First-principles data

[r²SCAN] bismuth iridium oxide (BiIrO4) (space group P2_1/c, no. 14) (remark: the magnetic order is undecided): total spin moment = 0.00 μB/formula unit
[r2SCAN+rVV10] lead iron niobium oxide (Pb3FeNb2O9) (space group P-3m1, no. 164) (remark: another spin order may be lower): total spin moment = 4.00 μB/formula unit
[optB86b-vdW] DyBr2Cl (space group C2/m, no. 12) (remark: 4f moments left out): total spin moment = 0.00 μB/formula unit
[r2SCAN+U] silver cobalt fluoride (Ag3Co2F7) (space group C2/m, no. 12): total spin moment = 0.00 μB/formula unit
[r2SCAN+U] manganese vanadium oxide (MnV2O5) (space group C2/c, no. 15): total spin moment = 0.00 μB/formula unit
[r2SCAN+rVV10] BaSn(BO3)F (space group Pm, no. 6): total spin moment = 0.00 μB/formula unit
[r²SCAN] Ba3Sn3Si2O13 (space group P-62m, no. 189): total spin moment = 0.00 μB/formula unit
[r2SCANh] Hg4Se3S (space group P-43m): total spin moment = 0.00 μB/formula unit